GGA-PBEsol run on SrCa2LaNi8 (R3m, no. 160) finished: unit cell volume (hexagonal axes) = 551.1 Å³, number of formula units Z = 3
SevenNet-l3i5 (machine-learned potential) run on RhAgCu5Al (Pmm2) finished: volume of the conventional unit cell = 106.1 Å³, number of formula units Z = 1
GGA-PBEsol run on In4LiI5 (R-3m, no. 166) finished: unit cell volume (hexagonal axes) = 1099 Å³, number of atoms in the cell = 30, volume per atom = 36.64 Å³
r²SCAN run on Ca2Pt5Ag5 (Pmmm) finished: conventional cell volume (12 atoms) = 230.8 Å³
r²SCAN run on MgHfZn2 (P63/mmc, no. 194) finished: cell volume (8 atoms) = 140.0 Å³
HSE06 run on Lu2Cu2O5 (Pna21, no. 33) finished: unit cell volume (36 atoms) = 453.6 Å³, volume per atom = 12.60 Å³
EAM (force field) run on Fe2PtNi (P4/mmm, no. 123) finished: cell volume V = 46.99 Å³, number of atoms in the cell = 4
LDA run on BiSb3Te6 (Pm, no. 6) finished: volume of the unit cell = 314.3 Å³, number of formula units Z = 1, volume per atom = 31.43 Å³
PBE+D3(BJ) run on TaMoS2Se2 (P3m1) finished: unit-cell volume (6 atoms) = 115.5 Å³
r2SCAN+U run on MgNi2O4 (P-1, no. 2) finished: unit-cell volume = 137.9 Å³, number of formula units Z = 2
rev-vdW-DF2 run on ZrNbI6 (P-31m, no. 162) (remark: doubtful: the cells may be in different spin or electronic states, so their differences needn't come from the stated change) finished: cell volume (8 atoms) = 284.4 Å³
GGA-PBEsol run on TiAlTa2O8 (P2, no. 3) finished: unit cell volume = 125.9 Å³, number of formula units Z = 1
PBE+U run on Rb4V2O5 (P21/c, no. 14) finished: cell volume (Z = 2) = 441.3 Å³
r²SCAN run on Sc2Rh2H (P4/mmm, no. 123) finished: volume of the unit cell = 69.70 Å³, number of formula units Z = 1
LDA run on AlB3N2As2 (Pmm2, no. 25) finished: unit cell volume = 103.9 Å³, number of formula units Z = 1, volume per atom = 12.99 Å³
r²SCAN run on Zr5Sn3Ge (P63/mcm, no. 193) finished: volume of the unit cell = 386.6 Å³, number of atoms in the cell = 18, volume per atom = 21.48 Å³
r²SCAN run on Cs2BaI4 (I-42d, no. 122) finished: unit cell volume = 1364 Å³, number of formula units Z = 4
GGA-PBEsol run on Ni4InSb (C2/m, no. 12) finished: unit cell volume = 161.5 Å³, number of atoms in the cell = 12
r²SCAN run on La6RuIrAu2 (P21/c) finished: cell volume (Z = 2) = 611.4 Å³, volume per atom = 30.57 Å³
PET-OMat-S (machine-learned potential) run on MgY2Rh3 (P-3m1, no. 164) finished: unit cell volume = 223.1 Å³, number of atoms in the cell = 12
LDA run on HfMnAuRh (F-43m, no. 216) finished: unit-cell volume = 252.5 Å³, number of atoms in the cell = 16, volume per atom = 15.78 Å³
r²SCAN run on Ba2AgZn3 (Fmmm, no. 69) finished: unit-cell volume (Z = 8) = 1375 Å³
r2SCAN+rVV10 run on GaSb3O6 (P-3) finished: unit cell volume = 354.2 Å³, number of atoms in the cell = 20
HSE06 run on Ni4BiSn2Sb (I4/mmm, no. 139) finished: volume of the conventional unit cell (Z = 2) = 289.9 Å³